DFT (PBEsol) run on Cr3TaCN3 (space group P3m1) finished: cell volume V (8 atoms) = 69.72 Å³